Compound, Symmetry, Functional, Result
Mn2ScO5, Pbam, r2SCAN+U, largest magnetic moment from the spin density integrated over an atomic sphere 3.28 μB; average spin splitting within 1 eV below the valence band maximum 0.031 eV; avg. spin splitting (CBM to CBM + 1 eV) 0.015 eV; energy of the lowest competing magnetic order relative to the lowest altermagnetic order 1.4 meV per magnetic atom
intermetallic FeIr3, "Pmmm, orthorhombic", r²SCAN, largest magnetic moment from the spin density integrated over an atomic sphere 3.12 μB
bismuth cobalt oxide (BiCo3O8), "C2/m, monoclinic", r2SCAN+U, largest magnetic moment from the spin density integrated over an atomic sphere 1.04 μB; energy of the lowest competing magnetic order relative to the lowest altermagnetic order -3.7 meV per magnetic atom
barium cobalt nitride (BaCoN3), "Cmcm, orthorhombic", r²SCAN, largest magnetic moment from the spin density integrated over an atomic sphere 1.41 μB
silver rhodium iridium oxide (AgRhIrO6), "P-31c, trigonal", r²SCAN, largest magnetic moment from the spin density integrated over an atomic sphere 0.57 μB
manganese ruthenium telluride (Mn2RuTe6), "P-31m, trigonal", r2SCAN+rVV10, largest magnetic moment from the spin density integrated over an atomic sphere 3.62 μB
ZnRuO4, P2/c, r²SCAN, largest magnetic moment from the spin density integrated over an atomic sphere 0.80 μB
sodium gadolinium telluride (NaGdTe2), "R-3m, rhombohedral", r2SCAN+rVV10, largest magnetic moment from the spin density integrated over an atomic sphere 7.03 μB
lanthanum vanadium germanide (LaVGe3), "P63/mmc, hexagonal", r²SCAN, largest magnetic moment from the spin density integrated over an atomic sphere 1.59 μB; average spin splitting within 1 eV below the valence band maximum 0.039 eV; avg. spin splitting (CBM to CBM + 1 eV) 0.053 eV; highest degree of spin polarisation of an electric current 0.0 %; energy of the lowest competing magnetic order relative to the lowest altermagnetic order 41 meV per magnetic atom
intermetallic Ti3FeRh2Al3, "P-62m, hexagonal", r²SCAN, largest magnetic moment from the spin density integrated over an atomic sphere 0.68 μB
sodium thallium molybdenum chloride (NaTlMoCl6), "P-31c, trigonal", r2SCAN+U+rVV10, largest magnetic moment from the spin density integrated over an atomic sphere 1.45 μB
C6H14CuN2O6, "P21, monoclinic", r2SCAN+rVV10, largest magnetic moment from the spin density integrated over an atomic sphere 0.65 μB; average spin splitting within 1 eV below the valence band maximum 0.012 eV; avg. spin splitting (CBM to CBM + 1 eV) 0.00 eV; energy of the lowest competing magnetic order relative to the lowest altermagnetic order 0.0 meV per magnetic atom
lead manganese protactinium oxide (PbMnPa2O8), "Cmmm, orthorhombic", r²SCAN, largest magnetic moment from the spin density integrated over an atomic sphere 3.25 μB
Ti5FeNi4, P4/mmm, r²SCAN, largest magnetic moment from the spin density integrated over an atomic sphere 1.12 μB
intermetallic Ti6AuBi2, "P-62m, hexagonal", r²SCAN, largest magnetic moment from the spin density integrated over an atomic sphere 0.56 μB
Fe2Pt2O7, Fd-3m, r2SCAN+U, largest magnetic moment from the spin density integrated over an atomic sphere 4.05 μB; average spin splitting within 1 eV below the valence band maximum 0.066 eV; avg. spin splitting (CBM to CBM + 1 eV) 0.031 eV
sodium copper chloride (Na2CuCl4), "C2/m, monoclinic", r2SCAN+U, largest magnetic moment from the spin density integrated over an atomic sphere 0.60 μB
niobium chromium zinc carbide (Nb2Cr4Zn3C3), "C2/c, monoclinic", r²SCAN, largest magnetic moment from the spin density integrated over an atomic sphere 1.34 μB; energy of the lowest competing magnetic order relative to the lowest altermagnetic order -53 meV per magnetic atom
ordered Sr0.5Ca0.5RuO4, "P-3m1, trigonal", r²SCAN, largest magnetic moment from the spin density integrated over an atomic sphere 0.78 μB
intermetallic Zr2Ta3Fe, "R-3m, rhombohedral", r²SCAN, largest magnetic moment from the spin density integrated over an atomic sphere 1.58 μB
Ce2Br3Cl2, "C2/m, monoclinic", r2SCAN+U, largest magnetic moment from the spin density integrated over an atomic sphere 1.36 μB
ZnNi2WO6, R3, r2SCAN+U, largest magnetic moment from the spin density integrated over an atomic sphere 1.68 μB
bismuth manganese niobium oxide (BiMnNbO5), "P-1, triclinic", r2SCAN+U, largest magnetic moment from the spin density integrated over an atomic sphere 4.19 μB
InCrCl6, C2, r2SCAN+U+rVV10, largest magnetic moment from the spin density integrated over an atomic sphere 2.74 μB
strontium cobalt nitride (Sr2CoN), "P4/mmm, tetragonal", r2SCAN+rVV10, largest magnetic moment from the spin density integrated over an atomic sphere 1.20 μB
intermetallic Nb6CoRu, "Pm-3, cubic", r²SCAN, largest magnetic moment from the spin density integrated over an atomic sphere 1.52 μB
AmTiSiO5, "Cc, monoclinic", r2SCAN+U, largest magnetic moment from the spin density integrated over an atomic sphere 5.66 μB; average spin splitting within 1 eV below the valence band maximum 0.017 eV; avg. spin splitting (CBM to CBM + 1 eV) 0.025 eV
sodium cerium actinium sulfide (Na3Ce2AcS6), "C2/m, monoclinic", r2SCAN+rVV10, largest magnetic moment from the spin density integrated over an atomic sphere 0.99 μB
Rb2OsBr4Cl2, "C2/m, monoclinic", r2SCAN+rVV10, largest magnetic moment from the spin density integrated over an atomic sphere 1.16 μB
Mn3GeBr8, "R-3m, rhombohedral", r2SCAN+U+rVV10, largest magnetic moment from the spin density integrated over an atomic sphere 4.57 μB
vanadium selenide (VSe3), "P21/m, monoclinic", r2SCAN+rVV10, largest magnetic moment from the spin density integrated over an atomic sphere 1.31 μB
C6H14Cl2FeNO5, "P-1, triclinic", r2SCAN+rVV10, largest magnetic moment from the spin density integrated over an atomic sphere 3.86 μB